Computed values

We ran r²SCAN+rVV10 on a cubic Y3Al5O12(110)/triclinic Mg2V2O7(001) stack and found that its shortest film–substrate distance is 1.77 Å.
When Ta3S2 (Aem2) is calculated with r²SCAN, the real part of the dielectric constant at a wavelength of 633 nm is 12 and the ε_2 at 633 nm is 24.
When Ta2V3Sn (P63/mmc) is calculated with PBEsol, the bulk modulus B is 193 GPa.
We ran r²SCAN+rVV10 on Sr3Th2ZrP6 (C2/m) and found that its VB1–VB2 splitting is 0.00 eV.